{"formula": "CaCuZn2", "sg": "R3m", "xc": "DFT-PBEsol", "V/N [Å³/atom]": 19.2}
{"formula": "CoSb2", "sg": "Pnnm, No. 58", "xc": "HSE06 + SOC", "σ/τ (undoped, 300 K) [×10¹⁸ per Ω m s]": 360, "σ/τ (undoped, 600 K) [×10¹⁸ per Ω m s]": 360, "σ/τ (undoped, 900 K) [×10¹⁸ per Ω m s]": 360}
{"formula": "MgBe2ZnS4", "sg": "P-42m, No. 111", "case": "-1% (001) biaxial strain", "xc": "G0W0+BSE", "refractive index at 589 nm including excitonic effects": 2.344}
{"formula": "Ta2NbGe", "sg": "Cmcm", "xc": "DFT-r2SCAN", "absorptive part ε_2 of the interband dielectric function averaged from 800 to 2500 nm": 38}
{"formula": "K3Bi2InS6", "sg": "C2/m, No. 12", "xc": "r2SCAN shifted to the HSE06 gap + SOC", "calculated excess of the optical onset over the energy gap [eV]": 0.38, "energy at which direct absorption first reaches 10 per micrometre [eV]": 2.51, "direct optical absorption coefficient α at λ = 589 nm [per μm]": 0.027, "ideal PCE at 0.5 μm absorber thickness (direct transitions only) [%]": 13.6}
{"formula": "SrCuSeF", "sg": "P4/nmm, No. 129", "xc": "WC", "lowest zone-center optical phonon frequency (negative if imaginary) [cm⁻¹]": 59.03}
{"formula": "MnO2 (100) with a TaB (010) overlayer, coincidence cell 2", "xc": "r2SCAN+rVV10", "minimum distance across the interface d_min [Å]": 1.92, "interface dipole (ID) [eV]": -2.63}
{"formula": "Ra2NiTe3O12", "sg": "R-3m", "xc": "r2SCAN+U", "electron effective mass m_n* (density of states) [m0]": 0.38, "conduction-band effective DOS at 300 K [cm⁻³]": 5.9e+18, "energy difference from the first conduction band to the next with the same spin [eV]": 1.14, "m_h* [m0]": 3.8, "density of states effective mass of holes [m0]": 3.7, "hole effective density of states (Nv) at 300 K [cm⁻³]": 1.8e+20}
{"formula": "BaGa2As2", "sg": "P2_1/c, No. 14", "case": "Ge-for-As substitution, Wyckoff 4e, fractional coordinates (0.24, 0.68, 0.05), defect formation energy minimized over allowed chemical potentials", "xc": "r2SCAN+rVV10 with HSE06 band edges", "E_f(q = 0, E_F = E_VBM) [eV]": 0.94, "E_f(q = -1, E_F = E_VBM) [eV]": 1.18}
{"formula": "Ce4C2Cl5", "sg": "Immm, No. 71", "xc": "DFT-r2SCAN", "remark": "the magnetic order is undecided", "largest local moment [μB]": 0.98, "J_s [T]": 0.02, "magnitude of the spin polarisation P at the Fermi energy [%]": 29, "energy of the lowest non-ferromagnetic order relative to the ferromagnetic state [meV per magnetic atom]": -4}
{"formula": "Li2Mn2Si4O11", "sg": "P-1, No. 2", "xc": "r2SCAN+U", "Mn 3d electron count per atom (filled states)": 5.2, "Mn 3d-band center vs. VBM (occupied states) [eV]": -2.26, "Si 3p electron count per atom (filled states)": 0.9, "Si 3p-band center vs. VBM (occupied states) [eV]": -6.20, "O 2p electron count per atom (filled states)": 5.2, "O 2p-band center vs. VBM (occupied states) [eV]": -4.41}
{"formula": "Ca4In3Si", "sg": "Pmm2, No. 25", "xc": "DFT-r2SCAN", "mean Ca Bader volume [Å^3]": 16.3, "mean In Bader volume [Å^3]": 42.6, "mean Si Bader volume [Å^3]": 39.6}
{"formula": "Sc5Cu2Al4", "sg": "Pbam", "xc": "DFT-r2SCAN", "Cu-site V_zz [×10²¹ V/m²]": 3.42, "asymmetry parameter η of the Cu EFG tensor": 0.46, "magnitude of e²qQ/h at the Cu site [MHz]": 18.2, "highest ν_NQR(Cu) [MHz]": 9.41}
{"formula": "Mg3Y4Co2", "sg": "P2/m, No. 10", "xc": "SevenNet-0 (machine-learned potential)", "V/N [Å³/atom]": 24.0}
{"formula": "CsTmSiS4", "sg": "P2_12_12_1, No. 19", "case": "at a temperature of 600 K", "xc": "r2SCAN+rVV10", "κ-weighted median phonon group velocity for transport along the most conductive direction [km/s]": 1.2, "τ_median of heat carriers along the axis of largest κ [ps]": 3.2}
{"formula": "Fm-3m PrH2(111) on C2/c Lu2SiO5(10-1)", "xc": "r2SCAN+rVV10", "minimum distance across the interface d_min [Å]": 2.12, "interface dipole (ID) [eV]": -0.129}
{"formula": "ScAl3N4 (010) [wurtzite (11-20)] with a bcc W (110) overlayer", "xc": "r2SCAN+rVV10", "remark": "this method failed a lab check: work of separation", "work of separation [J m-2]": 2.54}
{"formula": "MgIrAgIn", "sg": "F-43m, No. 216", "xc": "MACE-MPA-0 (machine-learned potential)", "lowest zone-center optical phonon frequency (negative if imaginary) [cm⁻¹]": 88.53}
{"formula": "VMoAl", "sg": "Cmcm", "xc": "DFT-r2SCAN", "absorptive part ε_2 of the interband dielectric function averaged from 800 to 2500 nm": 39}
{"formula": "La2InGe2", "sg": "P4/mbm", "xc": "HISS", "electronic DOS in a window of about ±0.4 eV centered on the Fermi energy [states/eV per atom]": 0.368}
{"formula": "Sr2SeS", "sg": "P4/mmm, No. 123", "case": "holes", "xc": "r2SCAN + SOC", "600 K Seebeck coefficient when doped to 1e+18 carriers per cubic centimeter [μV/K]": 615, "600 K Seebeck coefficient when doped to 1e+19 carriers per cubic centimeter [μV/K]": 418, "600 K Seebeck coefficient when doped to 1e+20 carriers per cubic centimeter [μV/K]": 230, "600 K Seebeck coefficient when doped to 1e+21 carriers per cubic centimeter [μV/K]": 99}
{"formula": "SrRhZn4", "sg": "Pmma, No. 51", "xc": "DFT-r2SCAN", "real dielectric function ε_1(633 nm)": -10, "imaginary part of the dielectric function at 633 nm": 14}
{"formula": "KLiZnS2", "sg": "I-4m2, No. 119", "xc": "B1WC", "calculated energy band gap [eV]": 3.54}
{"formula": "ZnAl2O4 (100) with a TiAl (110) overlayer", "xc": "r2SCAN+rVV10", "minimum distance across the interface d_min [Å]": 1.83, "interface dipole (ID) [eV]": -1.32}